[r2SCAN+rVV10] Tl2BeF4(001)/CuInS2(110) stack: work per unit area to separate the interface into two free surfaces = 0.403 J m-2, smallest cross-interface atomic separation = 2.17 Å, interface dipole barrier = -1.03 eV
[r2SCAN+rVV10] F-43m BeTe(100) on I4/mmm K2HgO2(001), fit 2: work per unit area to separate the interface into two free surfaces = 1.16 J m-2, smallest cross-interface atomic separation = 1.52 Å, interface dipole barrier = 4.96 eV